DFT results

formula & symmetry & system & method & remark & result \\
\hline
Sc$_{4}$PSe$_{3}$ & Pm$\bar{3}$m & -1% isotropic strain within the (111) plane & PET-OMAD-S (machine-learned potential) & - & softest optical mode frequency at q = 0 (negative if unstable) 78.08 cm-1 \\
BAl$_{4}$SbAs$_{4}$ & Imm2 & pressurized to 6 GPa & DFT (r2SCAN) & - & softest optical mode frequency at q = 0 (negative if unstable) 71.26 cm-1; ε$_{∞}$ (isotropic average) 9.066; long-wavelength refractive index n$_{∞}$ averaged over polarisation directions 3.011 \\
Al$_{2}$SSe$_{2}$ & Cc & +2% isotropic strain within the (010) plane & DFT (PBEsol) & - & softest optical mode frequency at q = 0 (negative if unstable) 65.24 cm-1; ε$_{∞}$ (isotropic average) 5.689; long-wavelength refractive index n$_{∞}$ averaged over polarisation directions 2.385 \\
Sr$_{2}$NiCuAs$_{2}$ & P$\bar{6}$m2 & - & hybrid DFT (HSE06) & - & softest optical mode frequency at q = 0 (negative if unstable) 75.65 cm-1 \\
MgHfRuAu & F$\bar{4}$3m & - & PET-MAD-S 1.6 (machine-learned potential) & - & softest optical mode frequency at q = 0 (negative if unstable) 115.0 cm-1 \\
antiperovskite Sr$_{3}$SnO & - & under uniaxial strain of +0.8% in the [001] direction & AM05 & - & softest optical mode frequency at q = 0 (negative if unstable) 82.33 cm-1 \\
MgTi2Mo & P4/mmm & - & SevenNet-0 (machine-learned potential) & doubtful: it relaxed to a cell whose proportions differ from the given one's by over 8% & softest optical mode frequency at q = 0 (negative if unstable) 105.3 cm-1 \\
Cu$_{2}$Ag$_{3}$ & Immm & fixed Au$_{2}$Ag$_{3}$ cell & SevenNet-l3i5 (machine-learned potential) & - & softest optical mode frequency at q = 0 (negative if unstable) 33.20 cm-1 \\
V5Ni & Cmmm & - & DFT (PBEsol) & - & softest optical mode frequency at q = 0 (negative if unstable) 145.2 cm-1 \\
CsScS$_{2}$ & P6$_{3}$/mmc & pressurized to 6 GPa & r²SCAN+D3(BJ)-ATM & - & softest optical mode frequency at q = 0 (negative if unstable) 59.54 cm-1; ε$_{∞}$ (isotropic average) 5.699; long-wavelength refractive index n$_{∞}$ averaged over polarisation directions 2.387; Δn (n$_{e}$ − n$_{o}$) -0.173 \\
Mo2Cr3Fe & R-3m & +1.5% uniaxial strain along [11-20] & PET-OMat-S (machine-learned potential) & - & softest optical mode frequency at q = 0 (negative if unstable) 125.6 cm-1 \\
TiTa$_{3}$C$_{2}$P$_{2}$ & P3m1 & - & hybrid DFT (HSE06) & - & softest optical mode frequency at q = 0 (negative if unstable) 102.3 cm-1 \\
Mg$_{2}$Zn$_{2}$S$_{3}$Te & P3m1 & - & WC & - & softest optical mode frequency at q = 0 (negative if unstable) 36.26 cm-1 \\
RbMgBiBr$_{6}$ & P312 & - & DFT (PBEsol) & - & softest optical mode frequency at q = 0 (negative if unstable) 24.05 cm-1; ε$_{∞}$ (isotropic average) 3.454; long-wavelength refractive index n$_{∞}$ averaged over polarisation directions 1.859; Δn (n$_{e}$ − n$_{o}$) -0.204 \\
Na$_{4}$BaSb$_{2}$ & R$\bar{3}$m & - & hybrid DFT (HSE06) & - & softest optical mode frequency at q = 0 (negative if unstable) 57.63 cm-1 \\